Formula; Theory; Remark; Vibrational entropy at 300 K [k_B per atom]; Energy of zero-point motion [meV/atom]
Se57Ge29Sb14 glass; r²SCAN+rVV10; a learned potential made the glass; 4.99; 25.5
SiO2-ZnO-SrO glass (molar ratio 58:33:9); r²SCAN+rVV10; a learned potential made the glass; 2.14; 88.3
TiO2-doped La2O3 glass (21.4 mol% TiO2); r²SCAN+rVV10; a learned potential made the glass; 3.13; 50.9
SiO2-B2O3-Al2O3 glass (molar ratio 62.1:22.1:15.9); r²SCAN+rVV10; "a learned potential made the glass; the cells have voids"; 1.70; 109
ZrO2-HfO2-SiO2 glass (32 mol% HfO2 and 26 mol% SiO2, balance ZrO2); r²SCAN+rVV10; a learned potential made the glass; 2.19; 77.1
La2O3-doped SiO2 glass (5.3 mol% La2O3); r²SCAN+rVV10; "a learned potential made the glass; the cells have voids"; 1.83; 100
B0.64Si0.19Al0.17O1.48N0.08 glass; r²SCAN+rVV10; a learned potential made the glass; 1.61; 119
amorphous Ge41Se59; r²SCAN+rVV10; a learned potential made the glass; 4.83; 27.1
ZrO2-doped SnO2 glass (23 mol% ZrO2); r²SCAN+rVV10; a learned potential made the glass; 2.33; 68.7
ZnO-Al2O3-GeO2-In2O3 glass (molar ratio 62.3:15:18:4.8); r²SCAN+rVV10; a learned potential made the glass; 2.41; 70.8
Al2O3-Ta2O5 glass (molar ratio 73:27); r²SCAN+rVV10; a learned potential made the glass; 1.85; 85.0
HfO2-La2O3-Al2O3 glass (molar ratio 64.9:19.6:15.5); r²SCAN+rVV10; a learned potential made the glass; 2.48; 67.5
Fe55Y20B13Si12 glass; r²SCAN; a learned potential made the glass; 3.42; 42.8
Si0.49C0.12N0.15H0.24 glass (2.322 g/cm3); r²SCAN+rVV10; a learned potential made the glass; 1.48; 127
amorphous As27S73; r²SCAN+rVV10; a learned potential made the glass; 4.04; 39.3
Hf0.59Al0.41O0.86N0.62 glass; r²SCAN+rVV10; a learned potential made the glass; 2.14; 76.8
W63Mo37 glass; r²SCAN; "a learned potential made the glass; some cells are partly ordered"; 4.39; 27.5
amorphous Fe56Co27B17; r²SCAN; a learned potential made the glass; 3.13; 46.6
Si–Al–Mg–Ca–O–N glass (25.7 at.% Si, 6.3 at.% Al, 5.5 at.% Mg, 4.6 at.% Ca, 31.8 at.% O and 26.1 at.% N); r²SCAN+rVV10; a learned potential made the glass; 1.61; 97.7
amorphous Si54H46 at 1.951 g/cm³; r²SCAN+rVV10; a learned potential made the glass; 1.70; 130
Te50S30Si15As5 glass; r²SCAN+rVV10; "a learned potential made the glass; the alloy has partly unmixed"; 4.81; 34.1
Ta2O5-SiO2-TiO2 glass (molar ratio 56.2:32.8:10.9); r²SCAN+rVV10; a learned potential made the glass; 2.31; 78.1
amorphous Al75Hf10Zr10Si5 oxide; r²SCAN+rVV10; a learned potential made the glass; 1.74; 86.9
Si0.63B0.21Mg0.16O1.22N0.34 glass; r²SCAN+rVV10; a learned potential made the glass; 1.59; 107